Simulation summary

Crystal  Space group  Case  Method  Remark  Result  observed
Ga₄HoNi  Cmcm  -  DFT (r2SCAN)  -  Ni–Ga nearest-neighbor distance 2.32 Å; smallest gallium–gallium separation d_min 2.59 Å; Ho–Ga nearest-neighbor distance 2.86 Å  -
CaFI/SnS₂ van der Waals heterostructure  -  -  r²SCAN+rVV10 with HSE06 band edges  this method failed a lab check: barrier for holes  VBM of the bottom layer relative to the top layer -0.352 eV  -
tetragonal BaO₄W  -  -  DFT (LDA)  -  E_f -3.0 eV/atom  formation enthalpy = -407.7 kcal/mol, or -2.947 eV/atom (298 K)
Pa₂S₃  Pnma  -  DFT (r2SCAN)  -  Fermi-level density of states 0.52 per eV per atom  -
Ba₃Se₅Si  I4/mcm  -  DFT (r2SCAN)  -  D_calc 5.05 g/cm3; cohesion energy 4.43 eV/atom  Ba3Se5Si (orthorhombic, Pnma): density = 5.035 g/cm³ (calculated from X-ray cell)
Fe₁₃Si₃  Amm2  -  DFT (r2SCAN)  metallic, and in good metals electrons carry most of the heat  B/G ratio 2.49; speed of longitudinal sound waves 6.08 km/s; S-wave velocity VS 3.11 km/s; average speed of sound 3.48 km/s; Debye temperature (ΘD) 458 K; minimum lattice contribution to the thermal conductivity 1.3 W/m-K  -
IInPbSe  R3m  -  r²SCAN+rVV10  -  average QTAIM atomic volume of Pb 26.6 Å3; average QTAIM atomic volume of In 31.8 Å3; average QTAIM atomic volume of Se 33.5 Å3; average QTAIM atomic volume of I 45.0 Å3  -
Br₃NdY  C2/m  -  r²SCAN+rVV10  -  electron effective mass 1.80 m₀  -
BaCaMgSr  Pm  2/2 superlattice  DFT (PBEsol)  -  mean atomic volume 43 Å3/atom  -
MoO₆ScSn  P4₂nm  -  PBEsol+U  signs depend on the cell's orientation  piezoelectric constant d15 1.8 pC/N; piezoelectric constant d31 0.3 pC/N; piezoelectric constant d33 -2.1 pC/N  -
3C-SiC  F-43m  P on Si's site next to interstitial H  hybrid DFT (HSE06)  -  E_bind for P_Si[+] + Hᵢ[+] → (P_Si-Hᵢ)[2+] (energy released on pairing) -0.37 eV; E_bind for P_Si[+] + Hᵢ[−] → (P_Si-Hᵢ)[0] (energy released on pairing) 0.41 eV  -
C₂GaSnV₄  P-6m2  -  DFT (r2SCAN)  -  elastic constant C11 304 GPa; elastic constant C12 91.8 GPa; elastic constant C13 106 GPa; elastic constant C33 272 GPa; elastic constant C44 117 GPa  -
Ge₂MnNa₂Se₆  I4/mcm  -  r²SCAN+rVV10  -  E_f -0.7 eV/atom  -
Al₂Ba₃Ge₂  Immm  -  DFT (r2SCAN)  -  ħω_p,a 2.9 eV; Drude plasma frequency along b 2.0 eV; ωp (E ∥ c) 0.61 eV  -
Ni12AlB5  Immm  -  DFT (r2SCAN)  -  Fermi-level density of states 0.42 per eV per atom  -
melt-quenched amorphous Ta₂O₅-HfO₂ (48.5 mol% HfO₂, balance Ta₂O₅)  -  -  r²SCAN+rVV10  a learned potential made the glass; this method failed its lab check; its conductivities tend to be low  Allen–Feldman (AF) thermal conductivity at T = 300 K 0.657 W/m-K; Dth at 300 K 0.296 mm²/s  -